Crystal, Space group, Functional, Total spin moment per formula unit [μB]
Ca1 F2, "Fm3̄m, cubic", hybrid DFT (HSE06), 0.00
Mn3 Si1, "I4̄, tetragonal", DFT (r2SCAN), 0.00